AgZnNiF<sub>6</sub> [C2/c] by r²SCAN+U -> m*<sub>h</sub>,b 3.6 mₑ, m<sub>h</sub>* along [101] 5.1 mₑ, m* of holes at 27° from the a-axis 8.8 mₑ
GeO2 [Cc] by r2SCAN -> hole effective mass along the c axis 1.9 mₑ
Sm<sub>3</sub>SbO<sub>7</sub> [Cmcm] by r2SCAN -> hole effective mass along a 0.79 mₑ, m*<sub>h</sub>,b 3.2 mₑ, hole effective mass along the c axis 3.9 mₑ
Ba2GeS4 [P21/m] by r²SCAN+rVV10 -> m*<sub>h</sub>,b 0.28 mₑ, hole mass 5° off the bc-plane normal 5.1 mₑ, m<sub>h</sub>* (5° from c) 6.2 mₑ
Sr<sub>2</sub>AlVO<sub>5</sub> [Ima2] by r²SCAN+U -> hole effective mass along the c axis 7.6 mₑ, m*<sub>h</sub>,b 20 mₑ
NaAc3Mn2O9 [P-3m1] by r²SCAN+U -> hole effective mass in the ab plane 3.3 mₑ, hole effective mass along the c axis 5.4 mₑ
V4O5F7 [P1] by r²SCAN+U -> m<sub>h</sub>* along [110] 7.9 mₑ
Cs<sub>2</sub>ZrI<sub>2</sub>Br<sub>4</sub> [I4/mmm] by r²SCAN+rVV10 -> hole effective mass in the ab plane 1.9 mₑ, hole effective mass along the c axis 0.78 mₑ
C<sub>4</sub>H<sub>9</sub>NO<sub>3</sub> [P2<sub>1</sub>2<sub>1</sub>2<sub>1</sub>] by r²SCAN+rVV10 -> hole effective mass along the c axis 1.5 mₑ, hole effective mass along a 2.8 mₑ, m*<sub>h</sub>,b 38 mₑ
ordered Hf<sub>0.5</sub>Zr<sub>0.5</sub>O<sub>2</sub> [P-4m2] by r2SCAN -> hole effective mass in the ab plane 3.0 mₑ, hole effective mass along the c axis 1.1 mₑ
Cs<sub>2</sub>Ge<sub>2</sub>Se<sub>5</sub> [C2/c] by r²SCAN+rVV10 -> m* of holes at 7° from the a-axis 2.8 mₑ, m*<sub>h</sub>,b 3.5 mₑ, effective mass of holes at 7° to the ab-plane normal 12 mₑ
BaYCuTeSe<sub>2</sub> [Cmcm] by r²SCAN+rVV10 -> hole effective mass along a 0.24 mₑ, hole effective mass along the c axis 0.86 mₑ, m*<sub>h</sub>,b 2.5 mₑ
PbSnI<sub>4</sub> [C2/m] by r²SCAN+rVV10 -> m* of holes at 14° from the a-axis 0.87 mₑ, m*<sub>h</sub>,b 1.2 mₑ, effective mass of holes at 14° to the ab-plane normal 1.8 mₑ
AgZn<sub>2</sub>GaS<sub>4</sub> [I-42m] by r2SCAN -> hole effective mass in the ab plane 1.1 mₑ, hole effective mass along the c axis 1.1 mₑ
Ba2MgTe3O12 [R-3m] by r2SCAN -> hole effective mass in the ab plane 4.9 mₑ, hole effective mass along the c axis 1.6 mₑ
Cs<sub>2</sub>Pa<sub>3</sub>ReO<sub>12</sub> [R-3m] by r2SCAN -> hole effective mass in the ab plane 3.1 mₑ, hole effective mass along the c axis 2.8 mₑ
C<sub>7</sub>H<sub>9</sub>N<sub>3</sub>O<sub>4</sub> [P-1] by r²SCAN+rVV10 -> hole effective mass along a 1.8 mₑ
Rb2PbZrSe4 [P2/m] by r²SCAN+rVV10 -> m* of holes at 4° from the a-axis 0.23 mₑ, m*<sub>h</sub>,b 0.41 mₑ, effective mass of holes at 4° to the ab-plane normal 2.5 mₑ
C<sub>9</sub>H<sub>9</sub>FN<sub>2</sub>O [P-1] by r²SCAN+rVV10 -> effective mass of holes at 5° to the b-axis 2.8 mₑ, effective mass of holes at 9° to the ab-plane normal 37 mₑ, hole mass 5° off the bc-plane normal 47 mₑ
Rb<sub>3</sub>NdTm<sub>2</sub>O<sub>6</sub> [C2/m] by r2SCAN -> m* of holes at 12° from the a-axis 2.2 mₑ, m*<sub>h</sub>,b 3.1 mₑ, effective mass of holes at 12° to the ab-plane normal 4.1 mₑ
Ca2FeReO6 [P21/c] by r²SCAN+U -> effective mass of holes at 3° to the ab-plane normal 0.69 mₑ, m*<sub>h</sub>,b 6.3 mₑ, m* of holes at 3° from the a-axis 6.4 mₑ
CoSn(BO3)2 [R-3] by r²SCAN+U -> hole effective mass in the ab plane 5.1 mₑ, hole effective mass along the c axis 35 mₑ
NaGaCl<sub>2</sub>F<sub>2</sub> [Cmcm] by r2SCAN -> hole effective mass along the c axis 0.77 mₑ, hole effective mass along a 16 mₑ, m*<sub>h</sub>,b 23 mₑ
ZnTiAs<sub>2</sub>O<sub>6</sub> [Cm] by r2SCAN -> m* of holes at 2° from the a-axis 4.2 mₑ, m*<sub>h</sub>,b 10 mₑ, effective mass of holes at 2° to the ab-plane normal 26 mₑ